P21/c HfO2(10-1)/Pmc21 AlInN2(110) [wurtzite (10-10)] by r2SCAN+rVV10 → work of separation W_sep 2.17 J m-2, shortest interfacial contact distance 1.84 angstrom, potential step due to the interface dipole -0.04 eV
R-3m PtCoO2(0001)/R-3m NaTlO2(10-14) by r2SCAN+rVV10 (remark: this method failed a lab check: work of separation) → work of separation W_sep 2.83 J m-2
Cmcm NiB(110)/Pmc21 AlInN2(100) [wurtzite (11-20)], fit 2 by r2SCAN+rVV10 (remark: this method failed a lab check: work of separation) → work of separation W_sep 2.44 J m-2
film of Mo(110) on MoC(10−11) (tungsten carbide type) by r2SCAN+rVV10 → work of separation W_sep 4.62 J m-2, Wad (capped at 2γ_metal) 4.62 J m-2, equilibrium contact angle 68.2 °, interfacial separation 2.12 angstrom
I4/mmm Ca2ZnN2(001)/Pnma SrZrO3(101) by r2SCAN+rVV10 → work of separation W_sep 1.52 J m-2, shortest interfacial contact distance 2.19 angstrom, potential step due to the interface dipole -2.27 eV
P63/mmc WS2(0001)/P63mc AlN(0001)A by r2SCAN+rVV10 → work of separation W_sep 0.73 J m-2, shortest interfacial contact distance 2.58 angstrom, potential step due to the interface dipole 0.27 eV
P4/mmm TiAl(101)/R3m Sb2TeSe2(0001) by r2SCAN+rVV10 (remark: this method failed a lab check: work of separation) → work of separation W_sep 0.974 J m-2
P-3m1 Nd2O3(0001)/P-3m1 CaZn2P2(0001) by r2SCAN+rVV10 → work of separation W_sep 1.77 J m-2, shortest interfacial contact distance 2.02 angstrom, potential step due to the interface dipole -1.44 eV
Fm-3m HfN(100)/P42/mnm FeF2(001) by r2SCAN+rVV10 (remark: this method failed a lab check: work of separation) → work of separation W_sep 2.13 J m-2
Fm-3m BaF2(111)/R-3m CdCl2(0001) by r2SCAN+rVV10 → work of separation W_sep 0.194 J m-2, shortest interfacial contact distance 3.03 angstrom, potential step due to the interface dipole 0.260 eV
F-43m AlSb(100)/P42/mnm FeGa3(001) by r2SCAN+rVV10 → work of separation W_sep 2.16 J m-2, shortest interfacial contact distance 2.46 angstrom, potential step due to the interface dipole 1.22 eV
Fm-3m Al(110) on R3m CsGeI3(11-20) by r2SCAN+rVV10 (remark: this method failed a lab check: work of separation) → work of separation W_sep 0.196 J m-2
R3m ZrCl2(0001)/Pna21 CdP2(110) by r2SCAN+rVV10 → work of separation W_sep 0.26 J m-2, shortest interfacial contact distance 3.14 angstrom, potential step due to the interface dipole -0.28 eV
P63/mmc TaS2(0001)/I4/mmm MoSi2(110) by r2SCAN+rVV10 → work of separation W_sep 1.37 J m-2, shortest interfacial contact distance 2.33 angstrom, work function of the film minus that of the substrate 2.01 eV
F-43m HfPdSn(110) on I-42d CdSnAs2(110) by r2SCAN+rVV10 → work of separation W_sep 2.17 J m-2, shortest interfacial contact distance 2.53 angstrom, potential step due to the interface dipole 0.151 eV
Pm-3m ScPd3(110)/Pnma Sb2S3(100) by r2SCAN+rVV10 (remark: this method failed a lab check: work of separation) → work of separation W_sep 1.91 J m-2
Fm-3m Mg2Si(110)/Cmce BaSiN2(010) by r2SCAN+rVV10 → work of separation W_sep 0.638 J m-2, shortest interfacial contact distance 2.15 angstrom, potential step due to the interface dipole 3.22 eV
I4/mmm Ba2ZnN2(001)/Fm-3m NaBr(100) by r2SCAN+rVV10 → work of separation W_sep 0.623 J m-2, shortest interfacial contact distance 2.66 angstrom, potential step due to the interface dipole -2.51 eV
Im-3m Na(100)/Cmmm Ta5B6(111) by r2SCAN+rVV10 → work of separation W_sep 1.32 J m-2, shortest interfacial contact distance 2.60 angstrom, work function of the film minus that of the substrate -1.74 eV
R-3c LaAlO3(10-14) on Pnma SrTa2O6(100) by r2SCAN+rVV10 → work of separation W_sep 2.99 J m-2, shortest interfacial contact distance 1.96 angstrom, potential step due to the interface dipole 0.12 eV
Fm-3m NaCl(100)/R-3m KErS2(10-14) by r2SCAN+rVV10 → work of separation W_sep 0.253 J m-2, shortest interfacial contact distance 2.98 angstrom, potential step due to the interface dipole -0.451 eV
Fm-3m PtIn2(110)/F-43m GaSb(110) by r2SCAN+rVV10 (remark: this method failed a lab check: work of separation) → work of separation W_sep 1.31 J m-2
Pnma NiGe(101)/P63/mmc V2AlC(0001) by r2SCAN+rVV10 → work of separation W_sep 4.48 J m-2, shortest interfacial contact distance 2.42 angstrom, work function of the film minus that of the substrate 0.08 eV
C2/m Ni3Sn4(001)/C2/m CuAl(001) by r2SCAN+rVV10 → work of separation W_sep 2.99 J m-2, shortest interfacial contact distance 2.45 angstrom, work function of the film minus that of the substrate -0.0688 eV